Computed values

trigonal In5AlAs3Bi3 (space group P3m1), fixed In5AlAs3Sb3 cell by DFT-r2SCAN -> ⟨dNN⟩ 2.636 Å, mean bond length between the Bi site and its 4 nearest neighbours 2.798 Å
orthorhombic Y3Ir3Sn (space group Cmcm), fixed Y3Co3Sn cell by DFT-PBEsol -> ⟨dNN⟩ 2.646 Å, d_avg (Ir site to first-shell neighbours) 2.536 Å
triclinic RbB3S5 (space group P1), fixed KB3S5 cell by DFT-HSE06 -> ⟨dNN⟩ 1.975 Å, mean bond length between the Rb site and its 16 nearest neighbours 3.685 Å
Ni3Bi2Te2 (space group C2/m), (110) surface, 11.3 Å film by DFT-r2SCAN -> ⟨dNN⟩ 2.522 Å, geometric slab thickness excluding atomic radii 10.05 Å, separation of the closest pair of atoms 2.443 Å
tetragonal BeCdSiO4 (space group I-4), fixed BeCdGeO4 cell by DFT-HSE06 -> ⟨dNN⟩ 1.739 Å, mean bond length between the Si site and its 4 nearest neighbours 1.647 Å
tetragonal Cr3Pt5 (space group P4/mmm), fixed V3Pt5 cell by DFT-r2SCAN -> ⟨dNN⟩ 2.667 Å, mean bond length between the Cr site and its 12 nearest neighbours 2.691 Å
CsIrS2 (space group P63/mmc), (11-20) surface, 7.5 Å film by DFT-r2SCAN -> ⟨dNN⟩ 2.575 Å, geometric slab thickness excluding atomic radii 7.192 Å, separation of the closest pair of atoms 2.254 Å
tetragonal Sr3Sc2O7 (space group I4/mmm), fixed Ba3Sc2O7 cell by DFT-r2SCAN -> ⟨dNN⟩ 2.255 Å, d_avg (Sr site to first-shell neighbours) 2.893 Å
triclinic RbSnGaF6 (space group P1) by DFT-PBEsol (remark: doubtful) -> ⟨dNN⟩ 2.036 Å, unit cell dimension a 5.325 Å, mean bond length between the Ga site and its 6 nearest neighbours 1.911 Å
orthorhombic TaNb2HfN4 (space group Pmm2), fixed TaNb2VN4 cell by DFT-r2SCAN -> ⟨dNN⟩ 2.180 Å, mean bond length between the Hf site and its 6 nearest neighbours 2.211 Å
tetragonal rubidium lead iodide (RbPbI3) (space group I4/mcm), fixed CsPbI3 cell by DFT-HSE06 -> ⟨dNN⟩ 3.364 Å, mean bond length between the Rb site and its 8 nearest neighbours 4.149 Å
RbKZn2P2 (space group P-3m1), (11-20) surface, 4.0 Å film by DFT-r2SCAN -> ⟨dNN⟩ 2.580 Å, geometric slab thickness excluding atomic radii 4.218 Å, separation of the closest pair of atoms 2.197 Å
monoclinic NiGe3Se2Te2 (space group Cm), fixed SnGe3Se2Te2 cell by DFT-PBEsol -> ⟨dNN⟩ 2.546 Å, mean bond length between the Ni site and its 6 nearest neighbours 2.782 Å
chromium diphosphide (CrP2), (100) film, thickness ~7 Å, W replacing the outermost Cr atoms by DFT-PBEsol -> ⟨dNN⟩ 2.346 Å, thickness d from the bottommost to the topmost atom 5.672 Å, distance from a substituted site to the nearest host atom in the film 2.391 Å
rhombohedral TiNbMo4Ru2 (space group R-3m), (11-20) facet, film thickness 8.8 Å by DFT-r2SCAN -> ⟨dNN⟩ 2.609 Å, geometric slab thickness excluding atomic radii 6.717 Å, separation of the closest pair of atoms 2.559 Å
tetragonal YAu2 (space group I4/mmm), (001) facet, film thickness 13.4 Å by DFT-r2SCAN -> ⟨dNN⟩ 2.992 Å, geometric slab thickness excluding atomic radii 11.94 Å, separation of the closest pair of atoms 2.976 Å
trigonal Ta2W3Mo4 (space group P-3m1), (11-20) facet, film thickness 8.9 Å by DFT-r2SCAN -> ⟨dNN⟩ 2.667 Å, geometric slab thickness excluding atomic radii 6.720 Å, separation of the closest pair of atoms 2.623 Å
trigonal W2Ir3Ru3 (space group P-3m1), fixed Nb2Ir3Ru3 cell by DFT-r2SCAN -> ⟨dNN⟩ 2.701 Å, mean bond length between the W site and its 12 nearest neighbours 2.750 Å
trigonal InAl3As4 (space group P3m1), fixed InAl3P4 cell by DFT-r2SCAN -> ⟨dNN⟩ 2.395 Å, mean bond length between the As site and its 4 nearest neighbours 2.420 Å
rhombohedral CaNiO3 (space group R-3c), (11-20) facet, film thickness 8.0 Å by DFT-r2SCAN -> ⟨dNN⟩ 1.914 Å, geometric slab thickness excluding atomic radii 7.229 Å, separation of the closest pair of atoms 1.755 Å
triclinic Gd3CuO6 (space group P-1), (110) facet, film thickness 8.8 Å by DFT-PBEsol (remark: doubtful: the cells may differ in a second way, such as a distortion that only some of them made, so their differences needn't come from the stated change) -> ⟨dNN⟩ 2.036 Å, geometric slab thickness excluding atomic radii 7.788 Å, separation of the closest pair of atoms 1.824 Å
tetragonal CaFe2Si2 (space group I4/mmm), (101) facet, film thickness 7.2 Å by DFT-r2SCAN -> ⟨dNN⟩ 2.388 Å, geometric slab thickness excluding atomic radii 6.305 Å, separation of the closest pair of atoms 2.213 Å
hexagonal zirconium nitride (ZrN) (space group P-62m), fixed ZrO cell by DFT-r2SCAN -> ⟨dNN⟩ 2.210 Å, mean bond length between the N site and its 5 nearest neighbours 2.242 Å